## brownmillerite-type Ca2Al2O5
HSE06 results
lattice contribution to the thermal conductivity at 300 K, maximum over all directions (Boltzmann transport, HSE06): 5.62 W/m-K

## BiMg2InN4 (space group #31)
HSE06 results
lattice contribution to the thermal conductivity at 300 K, maximum over all directions (Boltzmann transport, HSE06): 58.72 W/m-K

## ZnBe2Te3 (space group #44), temperature: 300
HSE06 results
lattice contribution to the thermal conductivity at 300 K, maximum over all directions (Boltzmann transport, HSE06): 25.10 W/m-K
Tr(κ_L)/3 of the isotope-pure crystal at 300 K from the phonon Boltzmann equation with HSE06: 23.60 W/m-K
HSE06-BTE ratio of four-phonon to total scattering for heat-conducting modes at T = 300 K: 8.2 %
Λ_50 at 300 K (phonon BTE, HSE06): 167.3 nm
phonon thermal conductivity along a at 300 K from the BTE with HSE06 force constants: 18.88 W/m-K
b-axis lattice thermal conductivity at 300 K (HSE06, phonon BTE): 25.10 W/m-K

## ordered Mg0.25Zn0.75Se (space group #215)
HSE06 results
lattice contribution to the thermal conductivity at 300 K, maximum over all directions (Boltzmann transport, HSE06): 13.05 W/m-K

## stannite-type CuZn2InS4
HSE06 results
lattice contribution to the thermal conductivity at 300 K, maximum over all directions (Boltzmann transport, HSE06): 13.53 W/m-K

## MnPtO4 (space group #10), temperature: 300
HSE06 results
remark: without scattering by spins
lattice contribution to the thermal conductivity at 300 K, maximum over all directions (Boltzmann transport, HSE06): 67.17 W/m-K
Tr(κ_L)/3 of the isotope-pure crystal at 300 K from the phonon Boltzmann equation with HSE06: 42.59 W/m-K
phonon thermal conductivity along a at 300 K from the BTE with HSE06 force constants: 29.19 W/m-K
b-axis lattice thermal conductivity at 300 K (HSE06, phonon BTE): 67.17 W/m-K
c-axis lattice thermal conductivity at 300 K from the Boltzmann transport equation with HSE06: 30.42 W/m-K

## B4C (space group #8)
HSE06 results
lattice contribution to the thermal conductivity at 300 K, maximum over all directions (Boltzmann transport, HSE06): 190.06 W/m-K

## MgSiF6 (space group #149), temperature: 300
HSE06 results
lattice contribution to the thermal conductivity at 300 K, maximum over all directions (Boltzmann transport, HSE06): 10.78 W/m-K
Tr(κ_L)/3 of the isotope-pure crystal at 300 K from the phonon Boltzmann equation with HSE06: 8.95 W/m-K
HSE06-BTE ratio of four-phonon to total scattering for heat-conducting modes at T = 300 K: 9.1 %
Λ_50 at 300 K (phonon BTE, HSE06): 23.7 nm
phonon thermal conductivity along a at 300 K from the BTE with HSE06 force constants: 7.96 W/m-K
b-axis lattice thermal conductivity at 300 K (HSE06, phonon BTE): 7.96 W/m-K

## orthorhombic FeS2
HSE06 results
lattice contribution to the thermal conductivity at 300 K, maximum over all directions (Boltzmann transport, HSE06): 91.92 W/m-K

## corundum-type Mg4Nb2O9
HSE06 results
lattice contribution to the thermal conductivity at 300 K, maximum over all directions (Boltzmann transport, HSE06): 7.47 W/m-K

## CuSeO3 (space group #62), temperature: 300
HSE06 results
remark: without scattering by spins
lattice contribution to the thermal conductivity at 300 K, maximum over all directions (Boltzmann transport, HSE06): 3.39 W/m-K
Tr(κ_L)/3 of the isotope-pure crystal at 300 K from the phonon Boltzmann equation with HSE06: 2.84 W/m-K
phonon thermal conductivity along a at 300 K from the BTE with HSE06 force constants: 2.97 W/m-K
b-axis lattice thermal conductivity at 300 K (HSE06, phonon BTE): 3.39 W/m-K
c-axis lattice thermal conductivity at 300 K from the Boltzmann transport equation with HSE06: 2.08 W/m-K

## Ba6CeO8 (space group #225), temperature: 300
HSE06 results
lattice contribution to the thermal conductivity at 300 K, maximum over all directions (Boltzmann transport, HSE06): 1.56 W/m-K
Tr(κ_L)/3 of the isotope-pure crystal at 300 K from the phonon Boltzmann equation with HSE06: 1.57 W/m-K
HSE06-BTE ratio of four-phonon to total scattering for heat-conducting modes at T = 300 K: 17.0 %
Λ_50 at 300 K (phonon BTE, HSE06): 4.6 nm
phonon thermal conductivity along a at 300 K from the BTE with HSE06 force constants: 1.56 W/m-K
b-axis lattice thermal conductivity at 300 K (HSE06, phonon BTE): 1.56 W/m-K